Computed values

crystal & space group & system & theory & remark & result \\
\hline
Hf₀.₇B₀.₃O₁.₈₅ in contact with GaP & - & - & r2SCAN with hybrid band edges & a learned potential made the glass; this method failed its lab check & conduction band offset (Hf₀.₇B₀.₃O₁.₈₅ relative to GaP) 1.856 eV; valence band offset (GaP relative to Hf₀.₇B₀.₃O₁.₈₅) 2.72 eV \\
Ge(111) with a Lu overlayer & - & - & DFT (r2SCAN) & - & interface energy E_int -2.88 J/m² \\
orthorhombic HfAg₂BaS₄ & I222 & - & r2SCAN+rVV10 & - & ΔEf -1.32 eV per atom \\
tetragonal Al₅Os₈Re₂Ta₅ & I4/m & - & DFT (r2SCAN) & - & ΔEf -0.58 eV per atom \\
SrAgZnAl2 & Imm2 & - & DFT (r2SCAN) & - & 4d-projected local density of states at the Fermi level per eV per strontium atom 0.66; 4d-projected local density of states at the Fermi level per eV per silver atom 0.069; 3d-projected local density of states at the Fermi level per eV per zinc atom 0.010; 3p-projected local density of states at the Fermi level per eV per aluminum atom 0.51 \\
rhombohedral Ge₄Te₃Se & R3m & - & hybrid DFT (HSE06) & - & calculated band gap Eg 0.48 eV \\
Ta₂₈.₅₇O₇₁.₄₃ glass & - & point defect Te(Ta), mean over sites & hybrid DFT (HSE06) & this method failed its lab check; a learned potential made the glass & (+1/0) level relative to the valence band maximum 3.12 eV; (+1/0) level's depth below the conduction band minimum 1.76 eV; (0/-1) level relative to the valence band maximum 1.86 eV; (0/-1) level's depth below the conduction band minimum 3.02 eV; (+1/-1) level relative to the valence band maximum 2.49 eV; (+1/-1) level's depth below the conduction band minimum 2.39 eV \\
hexagonal vanadium disilicide & - & - & DFT (r2SCAN) & - & Δa/a0 in percent at a ΔV/V0 of 1% 0.36; relative change in cell parameter c (%) for a relative volume change of 1% 0.28 \\